compound, symmetry, method, "unit cell volume (hexagonal axes, Z = 3) [Å³]"
lead osmium fluoride PbOsF₆, R3̄, HISS, 327.5